VMnAlC (P-3m1) | DFT-r2SCAN | electric field gradient Vzz at V: 0.91 ×10²¹ V/m² | vanadium electric field gradient (EFG) asymmetry parameter: 0.00 | V quadrupolar coupling magnitude: 1.14 MHz | highest V NQR frequency: 0.245 MHz | electric field gradient Vzz at Mn: 0.11 ×10²¹ V/m² | manganese electric field gradient (EFG) asymmetry parameter: 0.00
PbTiS3 (Pnma) | DFT-r2SCAN | electric field gradient Vzz at Pb: -16.0 ×10²¹ V/m² | lead electric field gradient (EFG) asymmetry parameter: 0.85 | electric field gradient Vzz at Ti: -2.16 ×10²¹ V/m² | titanium electric field gradient (EFG) asymmetry parameter: 0.13 | Ti quadrupolar coupling magnitude: 12.9 MHz | highest Ti NQR frequency: 2.75 MHz
Cr2O3F (Imma) | r2SCAN+U | electric field gradient Vzz at F: -10.8 ×10²¹ V/m² | fluorine electric field gradient (EFG) asymmetry parameter: 0.23
CoAu3Zn4 (P4/mmm) | DFT-r2SCAN | electric field gradient Vzz at Co: 2.23 ×10²¹ V/m² | cobalt electric field gradient (EFG) asymmetry parameter: 0.00 | Co quadrupolar coupling magnitude: 22.6 MHz | highest Co NQR frequency: 4.85 MHz
BaPt4Sb6 (C2/c) | r2SCAN+rVV10 | electric field gradient Vzz at Ba: -5.57 ×10²¹ V/m² | barium electric field gradient (EFG) asymmetry parameter: 0.36 | Ba quadrupolar coupling magnitude: 31.8 MHz | highest Ba NQR frequency: 16.2 MHz
WI2Cl2 (Cmmm) | r2SCAN+U+rVV10 | electric field gradient Vzz at W: 32.5 ×10²¹ V/m² | tungsten electric field gradient (EFG) asymmetry parameter: 0.47 | electric field gradient Vzz at I: -50.1 ×10²¹ V/m² | iodine electric field gradient (EFG) asymmetry parameter: 0.28 | I quadrupolar coupling magnitude: 834 MHz | highest I NQR frequency: 246 MHz
Ag2InAl2 (P4/mbm) | DFT-r2SCAN | electric field gradient Vzz at Ag: 6.74 ×10²¹ V/m² | silver electric field gradient (EFG) asymmetry parameter: 0.33 | electric field gradient Vzz at In: -15.0 ×10²¹ V/m² | indium electric field gradient (EFG) asymmetry parameter: 0.00 | In quadrupolar coupling magnitude: 279 MHz | highest In NQR frequency: 46.5 MHz
Ba4PdPt3 (Pmm2) | DFT-r2SCAN | electric field gradient Vzz at Pd: 8.14 ×10²¹ V/m² | palladium electric field gradient (EFG) asymmetry parameter: 0.45 | Pd quadrupolar coupling magnitude: 130 MHz | highest Pd NQR frequency: 37.6 MHz
CaLaNi4Sn2 (P-6m2) | DFT-r2SCAN | electric field gradient Vzz at Ca: -2.92 ×10²¹ V/m² | calcium electric field gradient (EFG) asymmetry parameter: 0.00 | Ca quadrupolar coupling magnitude: 2.88 MHz | highest Ca NQR frequency: 0.618 MHz | electric field gradient Vzz at La: -11.0 ×10²¹ V/m² | lanthanum electric field gradient (EFG) asymmetry parameter: 0.00
KCaCuF6 (Imma) | DFT-r2SCAN | electric field gradient Vzz at K: 1.23 ×10²¹ V/m² | potassium electric field gradient (EFG) asymmetry parameter: 0.13 | K quadrupolar coupling magnitude: 1.79 MHz | highest K NQR frequency: 0.899 MHz | electric field gradient Vzz at Ca: 4.40 ×10²¹ V/m² | calcium electric field gradient (EFG) asymmetry parameter: 0.98
Sc3Au4Zn (P4/mmm) | DFT-r2SCAN | electric field gradient Vzz at Zn: -1.59 ×10²¹ V/m² | zinc electric field gradient (EFG) asymmetry parameter: 0.00 | Zn quadrupolar coupling magnitude: 4.70 MHz | highest Zn NQR frequency: 1.41 MHz
Fr2TaPo3O12 (R-3m) | DFT-r2SCAN | electric field gradient Vzz at Fr: -0.88 ×10²¹ V/m² | francium electric field gradient (EFG) asymmetry parameter: 0.00 | electric field gradient Vzz at Ta: -5.43 ×10²¹ V/m² | tantalum electric field gradient (EFG) asymmetry parameter: 0.00 | Ta quadrupolar coupling magnitude: 416 MHz | highest Ta NQR frequency: 89.2 MHz